DFT results

Within SevenNet-0 (machine-learned potential), TiNbSrBaO$_6$ [P4mm, no. 99] ((1+1) SL) is found to have an E$_f$ of -2.98 eV atom⁻¹. antifluorite cuprous sulfide (non-spin-polarized) was studied in r2SCAN, where its E$_f$ equals -0.12 eV atom⁻¹. Experiment gives Cu2S (P21/c) a formation enthalpy of -19 kcal/mol (crystalline, from alpha sulfur). YNiGa2 [Cmcm] was studied in r2SCAN, where its net magnetic moment μ equals 0.00 μB/atom. Within r2SCAN, CsSc(CO3)2 [R-3m] is found to have a theoretical minimum vertical gap between the valence and conduction bands of 3.64 eV.